DFT results

At the r2SCAN meta-GGA level, intermetallic Ni$_{5}$Rh$_{3}$ [Cmmm] shows a mean E$_{vac}$ for a set of vacancies of 1.45 eV. At the r2SCAN meta-GGA level, NdNiAl4 [Cmcm] shows a mean E$_{vac}$ for a set of vacancies of 1.36 eV. According to r2SCAN meta-GGA, intermetallic Fe$_{6}$Ga [R$\bar{3}$m] has a mean E$_{vac}$ for a set of vacancies of 1.39 eV. At the r2SCAN meta-GGA level, the manganese iron germanide MnFeGe [P$\bar{3}$m1] shows a mean E$_{vac}$ for a set of vacancies of 0.68 eV. According to DFT (PBEsol), intermetallic YNi$_{2}$Cu$_{3}$ [Imm2] has a mean E$_{vac}$ for a set of vacancies of 1.54 eV. According to r2SCAN meta-GGA, intermetallic Co$_{2}$FeGa [Fm$\bar{3}$m] has a mean E$_{vac}$ for a set of vacancies of 1.32 eV. At the r2SCAN meta-GGA level, Fe3Ni2 [I4/mmm] shows a mean E$_{vac}$ for a set of vacancies of 1.86 eV. According to r2SCAN meta-GGA, Heusler Ni$_{2}$VAl has a mean E$_{vac}$ for a set of vacancies of 0.95 eV.